Calculated properties

r2SCAN predicts that HfBa<sub>4</sub>O<sub>6</sub> (space group R-3c) has a static relative permittivity of 25.

HSE06 predicts that AlScCO (space group P6<sub>3</sub>mc) has a static relative permittivity of 18.

r²SCAN+U and HSE06 predicts that Cs<sub>2</sub>MnSO<sub>4</sub>F<sub>3</sub> (space group P2<sub>1</sub>/c) has a static relative permittivity of 6.

PBEsol+U predicts that V<sub>3</sub>Ba<sub>2</sub>O<sub>9</sub> (space group P2<sub>1</sub>) has a static relative permittivity of 14.

r²SCAN+D4 predicts that Cs2AgAs (space group Cmcm) (+4.5% biaxial strain in the (001) plane, other dimensions held) (remark: doubtful) has a static relative permittivity of 13.

PBEsol gives scheelite-type strontium tungstate (ε_[110] = +0.75%, uniaxial) a static relative permittivity of 9. As measured, unstrained SrWO4 (scheelite, I41/a) has a static permittivity of 8.1 (ceramic, microwave frequency).

r2SCAN predicts that Cs2HAsO4·2H2O (space group P21/c) has a static relative permittivity of 7.

r²SCAN and r²SCAN+rVV10 gives K2PdAs2 (space group Cmcm) a static relative permittivity of 12.

r2SCAN predicts that La2ZnPtO6 (space group R-3) has a static relative permittivity of 27.

r2SCAN gives rubidium indium molybdate (space group P-3m1) (remark: has imaginary modes) a static relative permittivity of 6.

r2SCAN predicts that AlInMgSe<sub>4</sub> (space group I-4) (+1% isotropic strain within the (110) plane) has a static relative permittivity of 8.

PBEsol predicts that ordered Cs<sub>0.75</sub>Rb<sub>0.25</sub>Br (space group Cmmm) (ε_[001] = +1%, uniaxial) has a static relative permittivity of 6.